r2SCAN meta-GGA run on NbMo2Cr in F-43m finished: volume of the conventional unit cell (16 atoms) = 244.0 Å³
HSE06 hybrid DFT run on Sn5S2Se3 in No. 139 finished: volume of the conventional unit cell = 525.3 Å³, number of atoms in the cell = 20
SevenNet-l3i5 (machine-learned potential) run on MgZrSe2 in No. 194 finished: unit-cell volume (8 atoms) = 167.7 Å³
DFT (PBE) run on LaRhAsO in No. 129 finished: unit cell volume (8 atoms) = 147.1 Å³